Computed values

Q: What does spin-polarised G0W0 from HSE06 (with r²SCAN+U's spin-orbit coupling added) give for InMoO3 (space group Pnma) (start: HSE06)?
A: The G0W0(HSE06) quasiparticle gap including SOC is 1.06 eV, the CBM spin splitting (G0W0+SOC, HSE06 starting point) is 0.00 eV and the offset of the lowest unoccupied d level above the conduction band edge from HSE06-based G₀W₀ including spin-orbit coupling is 2.12 eV.